First-principles data

Formula; Symmetry; System; Functional; Unpaired electrons (charge +1); Unpaired electrons (charge 0); Unpaired electrons (charge -1); Unpaired electrons (charge -2)
K₄SnO₄; P-1; O self-interstitial (Oᵢ); r2SCAN with HSE06 band edges; 1; 0.00; 1; 0.00